κ-Ga2O3 by DFT (PBEsol) → volume of the conventional unit cell (40 atoms) 408.6 Å³